Within the study of adsorption in HSE06+D4 (starting from r2SCAN+rVV10's structures), As1 Se3 Tl1(001) (space group P2₁) is found to have a HSE06+D4 adsorption energy of oxygen of 1.50 eV, a HSE06+D4 adsorption energy of sulfur of 0.55 eV and a HSE06-D4 adsorption energy of O relative to that of S of 0.944 eV.
A disordered solid solution of SrWₓMo₁₋ₓO₄ (x = 0.25) (space group I4₁/a) was studied in r2SCAN, where its alloy formation energy relative to the end members equals 0.0 meV per atom, its ΔH_mix/[x(1 − x)] equals 0.002 eV per shared site, its ρ equals 5.10 g/cc and its volume in excess of the Vegard's law prediction equals 0.0 %.
Electrons in Sr4Hf3ZrO12 (space group P-1) was studied in r2SCAN+SOC, where its thermoelectric power (TEP) at 300 K with doping of 1e+18 per cubic centimetre equals -488 μV/K, its thermoelectric power (TEP) at 300 K with doping of 1e+19 per cubic centimetre equals -298 μV/K, its thermoelectric power (TEP) at 300 K with doping of 1e+20 per cubic centimetre equals -148 μV/K and its thermoelectric power (TEP) at 300 K with doping of 1e+21 per cubic centimetre equals -54 μV/K.
P2 Rb2 Si1 (space group Ibam) was studied in r2SCAN, where its lowest ω_opt(Γ) (< 0 if imaginary) equals 56.01 cm⁻¹, its mean high-frequency relative permittivity equals 4.928 and its orientationally averaged refractive index in the long-wavelength limit equals 2.220.